Simulation summary

r²SCAN with HSE06 band edges predicts that the In_Ag defect in Ag2ScInO4 [P-3m1] (remark: further charges may be stable) has a number of unpaired electrons in the +2 charge state of 0.00, a number of unpaired electrons in the +1 charge state of 1 and a number of unpaired electrons in the 0 charge state of 0.00.
DFT (PBEsol) predicts that Zr9S2 [P21/c] has a magnetization M of 0.00 Bohr magnetons per atom.
r2SCAN meta-GGA predicts that Ta2Co3Ni3 [Pmmm] has an elastic modulus c11 of 375 GPa, an elastic modulus c12 of 187 GPa, an elastic modulus c13 of 193 GPa, an elastic modulus c22 of 373 GPa, an elastic modulus c23 of 192 GPa and an elastic modulus c33 of 365 GPa.
r²SCAN with hybrid band edges predicts that a-Al0.9B0.1O1.5 deposited on 4H-SiC (remark: a learned potential made the glass) has a valence band offset (barrier for holes) of 3.036 eV.
r²SCAN+rVV10 predicts that a (110)-oriented surface of stannite Cu2CdSiTe4 [I-42m] (outermost layer Te, subsurface 2 Cu, from the bulk band edges) has a surface electron affinity χ of 4.61 eV.
r²SCAN+rVV10 gives Fm-3m Ag(100) on Fm-3m TaN(100) an ideal work of separation (W_sep) of 1.56 J m-2, a minimum atom–atom distance between film and substrate of 2.41 Å and a ΔΦ (Ag relative to TaN) of 1.16 eV.
r2SCAN meta-GGA gives Pt2B [P21/c] a Pt 5d contribution to N(E_F) in states per eV per Pt atom of 0.24 and a B 2p contribution to N(E_F) in states per eV per B atom of 0.16.
PET-OMAD-S+D3(BJ) (machine-learned potential) gives TeS2 [P-3m1] (remark: doubtful: it relaxed to a cell whose proportions differ from the given one's by over 8%) a volume of 21.9 A^3/atom.
r2SCAN meta-GGA gives Ca4ZrTiNb2O12 [P-1] a √⟨v_F²⟩ of 3.02 10⁵ m/s, a plasma frequency for light polarized along a of 2.09 eV, a b-axis plasma frequency of 2.29 eV and a c-axis plasma frequency of 1.28 eV.
r²SCAN+rVV10 with HSE06 band edges predicts that tetragonal Sr3SiO5 (101) contacted by monoclinic Ir4Si5 (100) (remark: this method failed a lab check: a barrier's change between two metals on one substrate) has an electron injection barrier of 2.22 eV and a hole injection barrier of 3.39 eV.
r2SCAN meta-GGA predicts that TaV2Pt [P42/mmc] has a CIELAB lightness L* of 84, a CIELAB a* of -1, a CIELAB yellow-blue coordinate b* of 2 and a CIELAB chroma of 2.
r2SCAN meta-GGA gives Ba2RhCuZn6 [Fm-3m] a formation energy from the elements of -0.25 eV per atom.
HSE06 hybrid DFT gives KCuUTe3 [Cmcm] a calculated bandgap of 1.57 eV.
r²SCAN with HSE06 band edges predicts that the F_O defect in normal spinel Mg2TiO4 has a photoluminescence linewidth at 300 K for recombination of a valence-band hole with the defect in charge state 0 of 0.75 eV.
r²SCAN+rVV10 gives Li2TlBr3 [P-4m2] a volume of 26.6 A^3/atom.
r²SCAN + SOC gives MgCr2O4 [Fd-3m] a Cr orbital moment for magnetization along the a axis of -0.023 Bohr magnetons and a Cr orbital moment for magnetization along the b axis of -0.024 Bohr magnetons.